First-principles data

La12Zn5Sn in Immm | DFT-r2SCAN | unit cell volume: 1123 Å³ | number of atoms in the cell: 36